First-principles data

formula	symmetry	functional	remark	result
In$_2$AlGa$_3$Hg$_2$	Immm	OFR2	-	unit cell volume 341.8 Å³; number of formula units Z 2
SnGa$_2$Pd$_3$Sr$_3$	Amm2	DFT (r2SCAN)	doubtful: the cells may differ in a second way, such as a distortion that only some of them made, so their differences needn't come from the stated change	volume of the unit cell (18 atoms) 422.3 Å³; volume per atom 23.46 Å³
Sn$_5$Li$_{13}$	P-3m1	DFT (r2SCAN)	-	cell volume 324.0 Å³; number of formula units Z 1; volume per atom 18.00 Å³
AlAgTe$_2$	P-4m2	r²SCAN+rVV10	-	cell volume 121.1 Å³; number of atoms in the cell 4
Lu$_2$La$_2$Ge$_2$O	I4/mmm	DFT-PBEsol	-	volume of the conventional unit cell (14 atoms) 316.5 Å³
GeSb$_2$Te$_4$	R3m	r²SCAN+rVV10	-	unit cell volume (hexagonal axes) 656.4 Å³; number of formula units Z 3
Pt$_5$W	P4/mmm	DFT-PBEsol	-	unit cell volume 90.51 Å³; number of atoms in the cell 6; volume per atom 15.08 Å³
TaNbC2	P4/mmm	DFT-PBEsol	-	cell volume V 43.93 Å³; number of formula units Z 1
AuLi$_2$KO$_2$	Imm2	MACE-MPA-0 (machine-learned potential)	-	unit cell volume 194.9 Å³; number of formula units Z 2
TaNaN$_2$	R-3m	DFT (r2SCAN)	-	unit cell volume (hexagonal axes) 142.7 Å³; number of atoms in the cell 12
tetragonal perovskite TiPbO$_3$	-	PET-OMat-S (machine-learned potential)	doubtful: it relaxed to a cell whose proportions differ from the given one's by over 8%	unit cell volume (5 atoms) 70.22 Å³
Ga$_2$LaSi$_2$	P-3m1	PET-OMat-S (machine-learned potential)	-	volume of the unit cell (Z = 1) 110.6 Å³
ZnCd$_2$Mg$_2$Se$_5$	I-4m2	PET-MAD-S 1.6 (machine-learned potential)	-	unit-cell volume 530.4 Å³; number of formula units Z 2
Zr$_2$TiHfS$_8$	C222	DFT-PBE	-	cell volume V 558.7 Å³; number of formula units Z 2; volume per atom 23.28 Å³
CsNaAg2Se2	P-3m1	DFT-PBEsol	-	cell volume 155.3 Å³; number of formula units Z 1
weissbergite (TlSbS$_2$)	-	rev-vdW-DF2	-	conventional cell volume (Z = 4) 432.0 Å³
ScPt2	I41/amd	DFT (r2SCAN)	-	cell volume V 391.2 Å³; number of atoms in the cell 24
In$_2$BP$_2$As	Imm2	PBEsol+D3	-	unit cell volume (12 atoms) 243.9 Å³
Sn$_3$TiSe$_8$	P2/m	PBE+D3(BJ)	-	unit cell volume 292.1 Å³; number of atoms in the cell 12
MoSSe	Cm	PBE+D3(BJ)	-	cell volume V (Z = 8) 444.3 Å³
KCu$_3$Ni$_3$ScP$_8$O$_{28}$	P2	r²SCAN+U	-	cell volume V 486.2 Å³; number of atoms in the cell 44
AcMnTeO6	Cc	r²SCAN+U	-	unit cell volume (Z = 4) 511.2 Å³
Mn$_3$CdTe$_4$	P-43m	r²SCAN+rVV10	-	volume of the conventional unit cell 254.3 Å³; number of atoms in the cell 8
SnAgAu$_4$	C2/m	PET-MAD-S 1.6 (machine-learned potential)	-	unit cell volume 223.0 Å³; number of atoms in the cell 12